First-principles data

According to r²SCAN, VNiP2 (Pnma, orthorhombic) (remark: metallic, and in good metals electrons carry most of the heat) has a B/G of 1.63, a longitudinal elastic wave velocity (vl) of 7.60 km/s, a transverse sound velocity of 4.41 km/s, an average sound velocity of 4.90 km/s, a characteristic Debye temperature Θ of 633 K and a glass limit of κ_lat of 1.7 W/m-K.
According to r²SCAN, In3AsS2 (Immm, orthorhombic) has a real permittivity ε′ at 633 nm of 0.15 and an imaginary part of the dielectric constant at a wavelength of 633 nm of 4.2.